DFT results

Ge8Te7Se (11-20) surface [No. 160], Ge-terminated, with Ge2Te4 beneath, from the bulk band edges by r2SCAN+rVV10 -> CBM depth below vacuum 4.24 eV
Mg2SSe (010) surface [No. 59], 5.3 Å thick film by HSE06 hybrid DFT -> CBM depth below vacuum 2.48 eV
BaAl2S4 [I422], (100) surface, 11.5 Å film by DFT-LDA -> CBM depth below vacuum 3.15 eV
Bi4Ta2O11 (010) surface [No. 2], BiO-terminated, with O beneath, from the bulk band edges by r2SCAN meta-GGA -> CBM depth below vacuum 2.42 eV
CaMgBi (100) surface [No. 139], 4.5 Å thick film by HSE06 hybrid DFT (remark: doubtful: this k-mesh is coarse for a metal) -> CBM depth below vacuum 3.16 eV
BiSb3Te6 [R-3m], (0001) surface, ending in 4 Te over BiSb3, from the bulk band edges by r2SCAN+rVV10 -> CBM depth below vacuum 4.40 eV
BaCuTeF [P4/nmm], (101) surface, ending in Te over CuF, from the bulk band edges by r2SCAN meta-GGA -> CBM depth below vacuum 2.77 eV
distorted-rutile NbO2 (100) surface [No. 88], O-terminated, with O and Nb beneath, from the bulk band edges by r2SCAN meta-GGA -> CBM depth below vacuum 3.73 eV
MgAlON (010) surface [No. 29], MgO-terminated, with AlN beneath, from the bulk band edges by HSE06 hybrid DFT -> CBM depth below vacuum 0.49 eV
Mg2Zn3STe4 [R3m], (11-20) surface, 4.3 Å film by HSE06 hybrid DFT -> CBM depth below vacuum 2.68 eV
Ga2SnSe4 (001) surface [No. 66], terminated by half a plane of Sn, with Se beneath, from the bulk band edges by r2SCAN+rVV10 -> CBM depth below vacuum 3.67 eV
bandylite (Cu[B(OH)4]Cl), (102) face, terminated by Cl (out of Cu2O2H2Cl2), with H (out of OH), O (out of BO), half a plane of H, half a plane of H, O, B (out of BO), O (out of OH), Cu2O2H2Cl (out of Cu2O2H2Cl2) and OH beneath, from the bulk band edges by r2SCAN meta-GGA -> CBM depth below vacuum 5.96 eV
Po2Bi2S, sheet, two layers, parallel, Po over Po by PBEsol+D3 -> CBM depth below vacuum 4.38 eV
ScRhO3 [P21/c], (010) surface, ending in half a plane of O over Sc2O2, from the bulk band edges by HSE06 hybrid DFT -> CBM depth below vacuum 3.29 eV
C2H10CdCl4N2 (100) surface [No. 14], terminated by half a plane of Cd, with Cl beneath, from the bulk band edges by r2SCAN+rVV10 -> CBM depth below vacuum 3.60 eV
Li3LaAs2 [P-3m1], (10-10) surface, 11.2 Å film by r2SCAN+D3(BJ) -> CBM depth below vacuum 3.43 eV
Cs2PtH6 (110) surface [No. 225], terminated by 2 H, with Cs2PtH2 beneath, from the bulk band edges by r2SCAN meta-GGA -> CBM depth below vacuum 1.48 eV
CsRbCaCl4 (100) surface [No. 107], 8.0 Å thick film by GGA-PBEsol -> CBM depth below vacuum 1.40 eV
ZrSe2I2, P substituting for Se (site 1 of 2) in a sheet, 1 in 12 by HSE06 hybrid DFT -> CBM depth below vacuum 4.80 eV
Pb2SSe, sheet, -1.6% biaxial strain in its plane by GGA-PBEsol (remark: doubtful) -> CBM depth below vacuum 2.95 eV
BaYCuTe3 [Cmcm], (130) surface, ending in Cu over Ba, from the bulk band edges by r2SCAN+rVV10 -> CBM depth below vacuum 3.28 eV
Sr2CrN3 (001) surface [No. 2], N-terminated, with Sr beneath, from the bulk band edges by r2SCAN meta-GGA -> CBM depth below vacuum 2.34 eV
AgZnNiF6 (011) surface [No. 15], F-terminated, with 2 F beneath, from the bulk band edges by r2SCAN+U -> CBM depth below vacuum 7.10 eV
PbCd2ZnSe4 (010) surface [No. 8], 6.4 Å thick film by r2SCAN meta-GGA -> CBM depth below vacuum 3.55 eV